DFT results

Compound, Space group, Functional, Result
Al4Te3O3, "Cm, No. 8", DFT (r2SCAN), unit cell volume 433.0 Å³; number of atoms in the cell 20
Al3Se4, P-43m, r²SCAN+rVV10, cell volume 168.1 Å³; number of atoms in the cell 7; volume per atom 24.01 Å³
Nb3Ge2, "P4/mbm, No. 127", DFT (r2SCAN), cell volume (10 atoms) 167.0 Å³
Co4AcO8, "C2/m, No. 12", r²SCAN+U, cell volume V (26 atoms) 321.1 Å³